Calculated properties

Within SCAN+rVV10, Hf4TeSe3 (C2) is found to have a cell volume V of 318.3 Å³ and a number of formula units Z of 2. Within r2SCAN, Y6Rh5Cu (#65) is found to have a cell volume V of 481.6 Å³ and a number of formula units Z of 2. A15 Mo3Ga was studied in PBEsol, where its cell volume V equals 118.7 Å³, its number of formula units Z equals 2 and its volume per atom equals 14.84 Å³. Within r2SCAN+rVV10, Th2Te3 (#62) is found to have a cell volume V of 635.6 Å³ and a number of formula units Z of 4. Hf2FeCo6 (#12) was studied in PBEsol, where its cell volume V equals 221.1 Å³, its number of atoms in the cell equals 18 and its volume per atom equals 12.29 Å³. NbO (R-3m) was studied in HSE06, where its cell volume V (hexagonal axes) equals 63.88 Å³ and its number of formula units Z equals 3. Within r2SCAN, Li2HgSnSSe3 (#8) is found to have a cell volume V of 405.1 Å³ and a number of atoms in the cell of 16. ordered K0.5Na0.5BO2 (#146) was studied in r2SCAN, where its cell volume V (hexagonal axes) equals 907.2 Å³ and its number of atoms in the cell equals 72. Within PBEsol, Sc2O3 (#115) is found to have a cell volume V of 63.08 Å³ and a number of formula units Z of 1. spodumene (LiAlSi2O6) was studied in r2SCAN0, where its cell volume V equals 382.8 Å³ and its number of formula units Z equals 4. Within PBEsol, Na2HF (#123) is found to have a cell volume V of 51.73 Å³ and a number of atoms in the cell of 4. ordered In0.5Ga0.5Se0.5Te0.5 (#156) was studied in LDA, where its cell volume V equals 224.7 Å³ and its number of atoms in the cell equals 8. Mg8InSn4 (#221) was studied in r2SCAN, where its cell volume V (Z = 1) equals 328.5 Å³ and its volume per atom equals 25.27 Å³. Within PBEsol, ordered Sn1.25Si0.75Pb (#156) is found to have a cell volume V (12 atoms) of 391.0 Å³ and a volume per atom of 32.58 Å³. Within r2SCAN+U, FeSc2NpO8 (#65) is found to have a cell volume V (Z = 2) of 292.6 Å³ and a volume per atom of 12.19 Å³. Ge2BiSbS5 (#8) was studied in PBEsol, where its cell volume V equals 414.9 Å³ and its number of formula units Z equals 2. Within r2SCAN+rVV10, arsenolite (As4O6) is found to have a cell volume V of 1304 Å³, a number of formula units Z of 8 and a volume per atom of 16.30 Å³. Within BEEF-vdW, Hf3CrAl2C2 (#156) is found to have a cell volume V of 122.1 Å³ and a number of atoms in the cell of 8. V4AuGa (Cmmm) was studied in HISS, where its cell volume V equals 167.9 Å³, its number of atoms in the cell equals 12 and its volume per atom equals 13.99 Å³. Pd4AuAgSn4 (#6) was studied in LDA, where its cell volume V (Z = 1) equals 186.5 Å³. NH4InBr3 (P-1) was studied in r2SCAN+rVV10, where its cell volume V equals 744.8 Å³ and its number of atoms in the cell equals 36. Sb2Te3 (#167) was studied in r2SCAN, where its cell volume V (hexagonal axes) equals 1088 Å³ and its number of formula units Z equals 6. Within PBEsol, rock-salt CaO is found to have a cell volume V of 108.4 Å³, a number of formula units Z of 4 and a volume per atom of 13.54 Å³. Y6C3Se2S (#12) was studied in r2SCAN+D3(BJ)-ATM, where its cell volume V equals 471.2 Å³ and its number of formula units Z equals 2. ZrPdGa (#187) was studied in PBEsol, where its cell volume V equals 50.20 Å³ and its number of atoms in the cell equals 3. Within HSE06+D3(BJ), Mo2Se3Te (P-6m2) is found to have a cell volume V of 237.5 Å³ and a number of formula units Z of 2. Within HSE06, CaPoF6 (Fm-3m) is found to have a cell volume V of 681.0 Å³ and a number of formula units Z of 4. Within PBEsol, Na2PtZn (P4/mmm) is found to have a cell volume V of 76.37 Å³ and a number of atoms in the cell of 4. L21 Cu2MnIn was studied in vdW-DF-cx, where its cell volume V equals 228.6 Å³ and its number of atoms in the cell equals 16. In4BAs4Sb (#160) was studied in r2SCAN, where its cell volume V (hexagonal axes) equals 795.1 Å³ and its number of formula units Z equals 3. Within PBEsol, ScVSiGe (Pmc21) is found to have a cell volume V of 124.8 Å³, a number of formula units Z of 2 and a volume per atom of 15.60 Å³. ordered Sc0.5Al0.5N (#166) was studied in r2SCAN, where its cell volume V (hexagonal axes, 12 atoms) equals 118.2 Å³.